DFT-PBEsol run on Cd3Hg3S5Se (P3m1) finished: volume of the conventional unit cell (Z = 1) = 308.6 Å³
DFT (r2SCAN) run on rock-salt NbC (Fm-3m) finished: cell volume V = 89.75 Å³, number of formula units Z = 4
DFT (r2SCAN) run on GaBi2 (I4/mmm) finished: volume of the unit cell (6 atoms) = 171.0 Å³, volume per atom = 28.49 Å³
SevenNet-l3i5 (machine-learned potential) run on hexagonal close-packed Ti finished: unit cell volume = 34.73 Å³, number of atoms in the cell = 2
DFT (r2SCAN) run on Cd3HgZn3Te7 (R3m) finished: volume of the unit cell (hexagonal axes, 42 atoms) = 1360 Å³
PBE+U run on Be15Gd6Pd8 (Fm-3m) finished: conventional cell volume = 1702 Å³, number of formula units Z = 4
PET-OMat-S (machine-learned potential) run on InBP2 (P-4m2) finished: cell volume V = 72.18 Å³, number of formula units Z = 1
SevenNet-l3i5 (machine-learned potential) run on La3Co3Bi (P63/m) finished: volume of the conventional unit cell (Z = 2) = 356.8 Å³, volume per atom = 25.49 Å³
r2SCAN+rVV10 run on rutile SnO2 finished: cell volume V (Z = 2) = 72.06 Å³, volume per atom = 12.01 Å³
DFT-PBEsol run on CeSn3O8 (Pm-3m) finished: conventional cell volume = 139.1 Å³, number of atoms in the cell = 12
TM run on WTi2SiC4 (P3m1) finished: unit cell volume = 98.16 Å³, number of formula units Z = 1
PET-OMAD-S (machine-learned potential) run on Ag5Sn (C2) finished: unit cell volume (12 atoms) = 210.1 Å³, volume per atom = 17.50 Å³
r2SCANh run on K2Ni(CN)4 (P21/c) finished: unit-cell volume (Z = 2) = 428.3 Å³
MACE-MPA-0 (machine-learned potential) run on ZrPdHg2 (P4/mmm) (remark: doubtful: it relaxed to a cell whose proportions differ from the given one's by over 8%) finished: unit cell volume (4 atoms) = 80.30 Å³
SevenNet-0 (machine-learned potential) run on ordered Ba0.5Sr0.5Sn2 (P2/m) finished: conventional cell volume (6 atoms) = 209.5 Å³, volume per atom = 34.92 Å³
r2SCAN+rVV10 run on Zr3Pd4As4 (I-42m) finished: cell volume = 441.3 Å³, number of formula units Z = 2